DFT results

L12 scandium trialuminide [Pm-3m, cubic] | DFT (r2SCAN) | scattering efficiency of the strongest Raman-active phonon 0 ×10⁻⁹ per cm per sr | Raman scattering efficiency dS/dΩ summed over all modes 0 ×10⁻⁹ per cm per sr
orthorhombic MnFe2 [Cmcm, orthorhombic], -1.2% equibiaxial strain in (100) | MEAM (force field) | V/N 11.8 Å³/atom
monoclinic RbSe6 [C2/c, monoclinic] | r2SCAN+rVV10 | minimum Se–Se interatomic distance 2.34 Å | nearest-neighbour Rb–Se distance 3.43 Å
CdHg2ZnS4 [P3m1], (11-20) surface, 6.1 Å film | DFT (PBEsol) | calculated direct band gap 1.569 eV
monoclinic ordered W0.75Mo2.25Ge [Pm, monoclinic] | DFT (r2SCAN) | calculated E_gap with SO coupling 0.00 eV
monoclinic Cd3O2S [Cc, monoclinic] | HSE06 + spin-orbit coupling | thermopower of the undoped material at 600 K assuming DOS-proportional scattering -940 μV K⁻¹ | thermopower of the undoped material at 900 K assuming DOS-proportional scattering -610 μV K⁻¹
hexagonal Hf2GeN [P6_3/mmc, hexagonal] | DFT (PBEsol) | formation energy -1.23 eV atom⁻¹
Zr5Co2Ni [I4/mcm] | DFT (r2SCAN) | minimum Co–Co interatomic distance 2.41 Å | nearest-neighbour Zr–Co distance 2.56 Å | nearest-neighbour Zr–Ni distance 2.79 Å